First-principles data

r²SCAN+U predicts that Y2FeSbO7 (Imma, no. 74) has a magnetic moment of 0.00 μB per atom.
HSE06 gives TlAgHgTe2 (Pnma, no. 62) a calculated least direct gap of 0.91 eV.
HSE06 predicts that Pb3GeS4 (Pm-3m, no. 221) has a calculated band gap of 0.34 eV.
r²SCAN+D4 predicts that Bi2Ge2PoTe4 (R3m, no. 160) has a calculated excess of a free layer's least direct gap over its band gap of 0.18 eV, a depth of a free layer's highest filled level below the vacuum's of 4.79 eV, a step in the vacuum level across a free layer of 1.07 eV, a calculated excess of a free layer's band gap over the crystal's of 0.15 eV and a net moment of a free layer of 0 μB per nm².
HSE06 predicts that PtSe2 (R-3m, no. 166) has a calculated least direct gap of 1.65 eV.
r2SCAN predicts that La3Ru (I-42m, no. 121) has a volume of 29.8 Å³ per atom.
PBE predicts that a two-dimensional structure of HfSe2 has an ionization energy of 5.72 eV.
DD-RSH-CAM with spin-orbit coupling gives AgZnGaTe3 (C2221, no. 20) a calculated excess of the least direct gap over the band gap by DD-RSH-CAM of 0.00 eV.